First-principles data

According to r²SCAN, monoclinic YAgSeS (P2_1) (remark: signs depend on the cell's orientation) has a 41 component of the linear electro-optic tensor r of 0.38 pm/V and a 12 component of the linear electro-optic tensor r of -0.29 pm/V.